compound	space group	case	method	remark	result
In5AgY3	P-62m, No. 189	-	r2SCAN	-	average Bader charge of Y 1.56 e; average Bader charge of Ag -0.93 e; average Bader charge of In -0.75 e
alpha-quartz SiO2	P3221	Hf on Si's site next to interstitial O	r2SCAN	Hf_Si–O_i(+1) is lower with its parts further apart	binding energy of the complex (energy cost of separating the pair) for Hf_Si^0 + O_i^+ ⇌ (Hf_Si-O_i)^+ 0.58 eV
Zr3Si	Pnma, No. 62	-	r2SCAN	-	density of states at the Fermi level 0.83 per eV per atom
Rb3Mn2I2Cl5	I4/mmm	-	r2SCAN+U+rVV10 shifted to the HSE06 gap	-	index of refraction at 589 nm for light polarized perpendicular to the c-axis 1.83; RI at 589 nm (along c) 1.87
CuNi2Sb	Fm-3m, No. 225	-	r2SCAN	-	ΔE_f -0.1 eV per atom
PdSc	Cmcm, No. 63	-	r2SCAN	-	per-atom electron population of the occupied Sc(3d) states 1.7; occupied Sc 3d band centre relative to E_F -2.16 eV; per-atom electron population of the occupied Pd(4d) states 9.3; occupied Pd 4d band centre relative to E_F -3.61 eV
Ni3Co2Th(0 4 1) slab	Cmmm, No. 65	-	r2SCAN	-	work function 4.0 eV
AlMoRu2	P4/mmm, No. 123	-	r2SCAN	-	computed bandgap 0.0 eV